| compound | symmetry | case | functional | remark | result |
|---|---|---|---|---|---|
| ordered NiGe₀.₅Si₀.₅ | P2₁/m, monoclinic | dilute Ru impurity | r2SCAN | it replaces Ni; with a chemical potential of -0.64 eV for the replaced atom | heat of solution from its element -0.77 eV |
| CrMn22C6 | Fm-3m | - | r2SCAN | - | volume 10 Å³/atom |